Computed values

crystal	space group	theory	onset of direct absorption at 1 per μm [eV]	calculated onset above band gap [eV]	onset of direct absorption at 10 per μm [eV]	direct absorption at 589 nm [per μm]	efficiency of an ideal solar cell 0.5 μm thick by direct absorption [%]
CaAgScCl$_6$	No. 163	r²SCAN+rVV10 shifted to the HSE06 gap	4.66	0.23	4.77	0.00	0.0